| Compound | Space group | Theory | Remark | Result |
|---|---|---|---|---|
| Ta6VRu5 | Cmmm | r²SCAN | - | energy above hull 25 meV/atom; cohesive energy 7.38 eV/atom; states at Fermi level 0.66 per eV per atom; unenhanced Sommerfeld coefficient 18.7 mJ/(mol K²); density 14.56 g/cm³; formation energy with spin-orbit coupling -0.397 eV/atom |
| GeRuSm | No. 129 | PBEsol+DMFT | - | electronic heat capacity coefficient γ 5.859 mJ/(mol K²) |
| amorphous In90Mg10 oxide | - | r²SCAN+rVV10 | a learned potential made the glass | vibrational entropy at 300 K 2.66 k_B per atom; zero-point energy 60.5 meV/atom |
| AgS7SiY3 | No. 173 | r²SCAN | - | vibrational entropy (50 K) 31 J/(mol K); vibrational entropy (100 K) 108 J/(mol K); vibrational entropy (200 K) 247 J/(mol K); vibrational entropy (298 K) 349 J/(mol K); vibrational entropy (600 K) 546 J/(mol K); vibrational entropy (1000 K) 696 J/(mol K) |
| Au2La3Sb3 | No. 194 | r²SCAN+rVV10 | - | energy above hull 0.0 meV/atom; cohesive energy 4.80 eV/atom; states at Fermi level 0.07 per eV per atom; unenhanced Sommerfeld coefficient 1.36 mJ/(mol K²); density 8.52 g/cm³; formation energy with spin-orbit coupling -1.226 eV/atom |
| Al4CuPtSc2 | No. 38 | r²SCAN | - | energy above hull 0.0 meV/atom; cohesive energy 4.77 eV/atom; states at Fermi level 0.28 per eV per atom; unenhanced Sommerfeld coefficient 5.28 mJ/(mol K²); density 5.65 g/cm³; formation energy with spin-orbit coupling -0.771 eV/atom |
| Ni5GaAl2 | I4/mmm | r²SCAN | - | energy above hull 53 meV/atom; cohesive energy 4.61 eV/atom; states at Fermi level 0.60 per eV per atom; unenhanced Sommerfeld coefficient 11.36 mJ/(mol K²); density 7.60 g/cm³ |
| Mo3Nb | No. 123 | r²SCAN | - | entropy at 298.15 K 112.60 J/(mol K) |
| Bi2N2Th3 | No. 12 | r²SCAN+rVV10 | - | energy above hull 0.0 meV/atom; cohesive energy 6.33 eV/atom; states at Fermi level 0.03 per eV per atom; unenhanced Sommerfeld coefficient 0.42 mJ/(mol K²); density 10.69 g/cm³; formation energy with spin-orbit coupling -1.511 eV/atom |
| GaNi9Sr2 | No. 65 | r²SCAN | - | energy above hull 51 meV/atom; cohesive energy 4.10 eV/atom; states at Fermi level 0.75 per eV per atom; unenhanced Sommerfeld coefficient 21.1 mJ/(mol K²); density 7.43 g/cm³ |
| Nb2S | No. 12 | r²SCAN | - | energy above hull 16 meV/atom; cohesive energy 6.05 eV/atom; states at Fermi level 0.55 per eV per atom; unenhanced Sommerfeld coefficient 3.93 mJ/(mol K²); density 6.83 g/cm³ |
| GdO6Y3 | No. 5 | r²SCAN | - | vibrational entropy (50 K) 11 J/(mol K); vibrational entropy (100 K) 46 J/(mol K); vibrational entropy (200 K) 132 J/(mol K); vibrational entropy (298 K) 206 J/(mol K); vibrational entropy (600 K) 362 J/(mol K); vibrational entropy (1000 K) 485 J/(mol K) |